Calculated properties

1. Li2Na2O6TeZn [C2, No. 5]: DFT (r2SCAN) mean Bader basin volume (Na) 7.5 Å³, mean Bader basin volume (Li) 3.2 Å³, mean Bader basin volume (Zn) 9.1 Å³, mean Bader basin volume (Te) 8.5 Å³, mean Bader basin volume (O) 14.5 Å³
2. I6PRb [C2/m, No. 12]: HSE12 density of states within about 0.2 eV of the Fermi level 0.189 states/eV per atom
3. Ga2S2Se2Sr [Cccm, No. 66]: r2SCAN+rVV10 formation energy -1.3 eV per atom
4. HfW2 [P6_3/mmc, No. 194], Ta_W (6-fold site), 1-in-24 replacement: hybrid DFT (HSE06) density of states within about 0.4 eV of the Fermi level 0.363 states/eV per atom
5. La4Pd3Ge [Pmm2]: DFT (r2SCAN) field gradient Vzz (Ge) -5.13 ×10²¹ V/m², field gradient's asymmetry (Ge) 0.24, quadrupole coupling size (Ge) 24.3 MHz, highest NQR line (Ge) 4.03 MHz
6. Ba3Ti2Nb2O12 [R3m]: DFT (r2SCAN) density 5.63 g/cm³, energy above competing phases 50 meV/atom, cohesive energy 6.51 eV/atom
7. Ag3InSb2 [Cmcm]: r2SCAN+rVV10 density 8.18 g/cm³, energy above competing phases 135 meV/atom, cohesive energy 2.89 eV/atom, states at Fermi level 0.32 per eV per atom
8. Hf3Ru4Zn [P4/mmm, No. 123]: DFT (r2SCAN) colour CIELAB (L*) 76, colour CIELAB (a*) -1, colour CIELAB (b*) 4, colour CIELAB (C*) 5
9. Bi2O5Si [Cmc2_1, No. 36], neutral V_Si, Si-rich: DFT (r2SCAN) unrelaxed formation energy 15.43 eV, change of net moment 2 μB
10. CaMgO8Sc4 [R3m, No. 160]: r2SCAN shifted to the HSE06 gap onset of direct absorption at 1 per μm 6.01 eV, calculated onset above band gap 0.36 eV, onset of direct absorption at 10 per μm 6.21 eV, direct absorption at 589 nm 0.00 per μm, efficiency of an ideal solar cell 0.5 μm thick by direct absorption 0.0 %
11. antiperovskite Sr3PbO [Pm-3m], (111) surface, ending in O over Sr3Pb: r2SCAN+rVV10 work function 3.6 eV
12. TiNi2B2 [I4/mmm]: DFT-PBEsol lowest optical phonon at the zone centre (negative if imaginary) 206.0 cm⁻¹, resistivity from phonons at 300 K (in the basal plane) 21.16 μΩ cm, resistivity from phonons at 300 K (along c) 8.964 μΩ cm, electron-phonon coupling constant λ 0.356, electrons' mean free path at 300 K 6.893 nm